Simulation summary

r²SCAN run on HgAl2Sb2Te (space group Imm2, orthorhombic) finished: net moment = 0.0 μB per atom
r²SCAN run on CaCoF5 (space group Immm, orthorhombic) finished: net moment = 0.0 μB per atom
PBE+U run on Cs2CaV2O7 (space group I4/mmm) finished: net moment = 0.0 μB per atom
r²SCAN run on HoPt4 (space group Imma, orthorhombic) (remark: 4f moments left out) finished: net moment = 0.0 μB per atom
r²SCAN run on TiCo4Al3 (space group I4/mmm, tetragonal), at a pressure of 12 GPa finished: net moment = 0.2 μB per atom
r²SCAN+U run on FePtSbO6 (space group P-31c, trigonal) finished: net moment = 0.0 μB per atom
r²SCAN run on Ni5PtZn2 (space group P-4m2, tetragonal) finished: net moment = 0.4 μB per atom
PBEsol run on Zr2MoTc (space group Fm-3m, cubic) finished: net moment = 0.0 μB per atom